Simulation summary

Task: estimate the DFT (r2SCAN) result for Co2O6PSb [Cmcm, No. 63] (remark: not the ground state).
Answer: unit-cell volume 486.4 Å³, number of atoms in the cell 40 and volume per atom 12.16 Å³

Task: estimate the SevenNet-0 (machine-learned potential) result for FeHf2Si2 [Immm, No. 71].
Answer: unit-cell volume 156.5 Å³ and number of formula units Z 2

Task: estimate the DFT (PBEsol) result for BiP [P63mc, No. 186].
Answer: unit-cell volume (Z = 2) 121.7 Å³

Task: estimate the DFT (PBEsol) result for BiGe2SbSe5 [Cm, No. 8].
Answer: unit-cell volume 465.4 Å³ and number of formula units Z 2

Task: estimate the r2SCAN+rVV10 result for O20Sb4Si4SrTl2 [Pc, No. 7].
Answer: unit-cell volume (62 atoms) 886.0 Å³

Q: What does hybrid DFT (HSE06) give for O2S [Ima2, No. 46]?
A: The unit-cell volume is 609.2 Å³ and the number of atoms in the cell is 24.

Q: What does DFT (PBEsol) give for Mg3Zn5O8 [Cm]?
A: The unit-cell volume is 379.5 Å³ and the number of formula units Z is 2.

Task: estimate the DFT (r2SCAN) result for As2CsFeNi [Pmma, No. 51].
Answer: unit-cell volume (Z = 4) 472.0 Å³

Q: What does DFT (r2SCAN) give for BaIO6Sc [P312, No. 149]?
A: The unit-cell volume is 142.2 Å³ and the number of atoms in the cell is 9.

Q: What does PET-OMat-S (machine-learned potential) give for Ba2IrZn6 [P-3m1, No. 164] (remark: doubtful: it relaxed to a cell whose proportions differ from the given one's by over 8%)?
A: The unit-cell volume is 219.3 Å³ and the number of atoms in the cell is 9.

Task: estimate the DFT (r2SCAN) result for Li3O4V [Pnma, No. 62].
Answer: unit-cell volume (32 atoms) 343.4 Å³

Q: What does r2SCAN+rVV10 give for AgBaF6Li [I-4, No. 82]?
A: The unit-cell volume (18 atoms) is 264.8 Å³ and the volume per atom is 14.71 Å³.

Task: estimate the MACE-MPA-0 (machine-learned potential) result for ClCs4I4K [Immm, No. 71].
Answer: unit-cell volume 1070 Å³ and number of atoms in the cell 20

Q: What does DFT (PBEsol) give for AlCl4Cu [I-4, No. 82]?
A: The unit-cell volume is 295.7 Å³ and the number of atoms in the cell is 12.

Q: What does DFT (r2SCAN) give for LaS2Th [R-3m, No. 166]?
A: The unit-cell volume (hexagonal axes) is 292.6 Å³ and the number of atoms in the cell is 12.

Task: estimate the r2SCAN+rVV10 result for AlTe [P63/mmc, No. 194].
Answer: unit-cell volume (8 atoms) 250.8 Å³

Q: What does DFT (r2SCAN) give for Al2CoO4 spinel (remark: not the ground state)?
A: The unit-cell volume is 529.3 Å³ and the number of atoms in the cell is 56.

Task: estimate the DFT (PBEsol) result for Co4In3Y2 [P-3m1, No. 164].
Answer: unit-cell volume 152.7 Å³ and number of atoms in the cell 9

Task: estimate the DFT (LDA) result for CoSe [Fm-3m].
Answer: unit-cell volume (Z = 4) 111.8 Å³ and volume per atom 13.98 Å³

Task: estimate the r2SCAN+rVV10 result for Ge20HgI3Sb3 [Pm-3n, No. 223].
Answer: unit-cell volume (Z = 2) 1277 Å³

Task: estimate the DFT (LDA) result for YZr3 [P-6m2, No. 187].
Answer: unit-cell volume (Z = 1) 92.79 Å³

Task: estimate the DFT (PBEsol) result for Cd2S2TeZn [P3m1, No. 156].
Answer: unit-cell volume 154.2 Å³ and number of atoms in the cell 6

Task: estimate the PET-OMAD-S (machine-learned potential) result for AlCu2Ir [P2/m, No. 10].
Answer: unit-cell volume 50.74 Å³, number of formula units Z 1 and volume per atom 12.68 Å³

Q: What does MACE-MPA-0 (machine-learned potential) give for Fe3Mn2Ni7 [Pmmm, No. 47]?
A: The unit-cell volume is 137.7 Å³ and the number of formula units Z is 1.